{"formula": "Cu1 Hf8 Rh2 Ru1", "sg": "No. 139", "xc": "HSE06", "cell volume (24 atoms) [Å³]": 448.6, "volume per atom [Å³]": 18.69}
{"formula": "C1 Sc2 Ti2", "sg": "No. 164", "xc": "r2SCAN", "cell volume [Å³]": 87.40, "number of atoms in the cell": 5, "volume per atom [Å³]": 17.48}
{"formula": "Ca1 Fe1 La1 O6 Sn1", "sg": "No. 7", "xc": "HSE06", "conventional cell volume (20 atoms) [Å³]": 247.0}
{"formula": "Al2 Cd1 Pd1", "sg": "No. 225", "xc": "PET-OMAD-S (machine-learned potential)", "conventional cell volume (Z = 4) [Å³]": 258.0}
{"formula": "HgAsOSe", "sg": "C2", "xc": "PBEsol", "unit cell volume (16 atoms) [Å³]": 334.3}
{"formula": "I5 S1 Ta1 Tl2", "sg": "No. 107", "xc": "HSE06", "unit cell volume (18 atoms) [Å³]": 741.1, "volume per atom [Å³]": 41.17}
{"formula": "PdNi2Al", "sg": "P4/mmm", "xc": "HSE06", "unit cell volume (4 atoms) [Å³]": 50.88, "volume per atom [Å³]": 12.72}
{"formula": "RhZnAl2", "sg": "P63mc", "xc": "r2SCAN", "cell volume [Å³]": 119.8, "number of atoms in the cell": 8}